DFT results

r2SCAN with HSE06 band edges gives a substitutional Zr impurity at the Y site (ZrY) in YWN$_{3}$ (C2/c) (4e (0, 0.09, 0.25), under optimal growth conditions for forming this defect) a formation energy at the VBM for charge state +1 of -1.74 eV.
r2SCAN+rVV10 with HSE06 band edges predicts that a Se vacancy (VSe) in ordered AgInTe$_{0.5}$Se$_{1.5}$ (C2) (2b lattice site, (x, y, z) = (0, 0.76, 0.5), growth limit where this defect forms most easily) (remark: further charges may be stable) has a formation energy at the VBM for charge state +2 of 1.22 eV, a formation energy at the VBM for charge state 0 of 1.33 eV, a formation energy at the VBM for charge state -1 of 2.33 eV and a formation energy at the VBM for charge state -2 of 3.58 eV.
r2SCAN+rVV10 with HSE06 band edges predicts that an As antisite on the In site (AsIn) in InAsSe$_{3}$ (C2/m) (at the defect's most favorable μ limit) (remark: further charges may be stable) has a formation energy at the VBM for charge state +2 of 0.52 eV, a formation energy at the VBM for charge state +1 of 0.13 eV and a formation energy at the VBM for charge state 0 of 0.01 eV.
r2SCAN with HSE06 band edges gives a N vacancy (VN) in ZnBeGe$_{2}$N$_{4}$ (I-4) (equilibrated with the crystal's decomposition phases) a formation energy at the VBM for charge state +1 of -0.28 eV, a formation energy at the VBM for charge state 0 of 2.27 eV and a formation energy at the VBM for charge state -1 of 5.48 eV.